Simulation summary

Hf$_{4}$WSi$_{5}$ [R$\bar{3}$m]; DFT (PBE); cell volume V (hexagonal axes, Z = 3): 554.2 Å³
Ti$_{2}$CrIr$_{2}$NiIn$_{2}$ [P$\bar{4}$m2]; PET-OMat-S (machine-learned potential); cell volume V (Z = 1): 125.0 Å³
LiLu$_{2}$NbO$_{6}$ [P2$_{1}$/c]; r²SCAN+SOC; cell volume V (Z = 2): 231.1 Å³
Mn2CoSn3 [Cmmm]; DFT (r2SCAN) (remark: doubtful); cell volume V (Z = 2): 231.4 Å³
TaNbP$_{2}$ [P$\bar{6}$m2]; DFT (r2SCAN); cell volume V: 64.41 Å³; number of formula units Z: 1
CdZnS$_{2}$ [P3m1]; SevenNet-l3i5 (machine-learned potential); cell volume V: 92.58 Å³; number of formula units Z: 1
L12 zirconium trialuminide; vdW-DF3-opt2; cell volume V (4 atoms): 68.87 Å³; volume per atom: 17.22 Å³
ZrNbTa$_{2}$Ge$_{2}$ [P4mm]; TM; cell volume V: 106.2 Å³; number of formula units Z: 1